Task: estimate the HSE06 result for AuCs in #225.
Answer: valence-band Nv*K* at the HSE06 level 4.8, minimum effective mass of holes over all directions at the HSE06 level 0.52 m₀, HSE06-calculated hole mass mh along the highest-mass direction 0.52 m₀, minimum vertical separation between the two highest valence bands near the VBM (HSE06) 1.53 eV, assured hole Fermi surface complexity factor (HSE06) 4.8 and assured hole DOS mass mdh calculated with the HSE06 hybrid functional 1.49 m₀

Task: estimate the HSE06 result for GeSi2As3 in P63/mcm.
Answer: valence-band Nv*K* at the HSE06 level 1.7, minimum effective mass of holes over all directions at the HSE06 level 0.11 m₀, HSE06-calculated hole mass mh along the highest-mass direction 0.73 m₀, minimum vertical separation between the two highest valence bands near the VBM (HSE06) 1.07 eV, assured hole Fermi surface complexity factor (HSE06) 1.7 and assured hole DOS mass mdh calculated with the HSE06 hybrid functional 0.37 m₀

Q: What does HSE06 give for ZnAlSbTe in Pmn21?
A: The valence-band Nv*K* at the HSE06 level is 1.2, the minimum effective mass of holes over all directions at the HSE06 level is 0.29 m₀, the HSE06-calculated hole mass mh along the highest-mass direction is 0.67 m₀, the minimum vertical separation between the two highest valence bands near the VBM (HSE06) is 0.03 eV, the assured hole Fermi surface complexity factor (HSE06) is 1.2 and the assured hole DOS mass mdh calculated with the HSE06 hybrid functional is 0.48 m₀.

Task: estimate the HSE06 result for BiBaSe₃ in #19.
Answer: valence-band Nv*K* at the HSE06 level 2.3, minimum effective mass of holes over all directions at the HSE06 level 0.72 m₀, HSE06-calculated hole mass mh along the highest-mass direction 1.47 m₀, minimum vertical separation between the two highest valence bands near the VBM (HSE06) 0.00 eV, assured hole Fermi surface complexity factor (HSE06) 2.3 and assured hole DOS mass mdh calculated with the HSE06 hybrid functional 1.53 m₀